DFT results

Calculations on RbOH·3H₂O (P2₁/c, no. 14) with r2SCAN+rVV10 yield a hole mass (at 16° from the normal to the bc plane) of 6.0 m_e, a hole mass (along b) of 15 m_e and a hole mass (at 16° from c) of 46 m_e.

Calculations on Sr4PtAg3 (Pmm2) with DFT (r2SCAN) yield a colour CIELAB (L*) of 77, a colour CIELAB (a*) of 1, a colour CIELAB (b*) of 2 and a colour CIELAB (C*) of 2.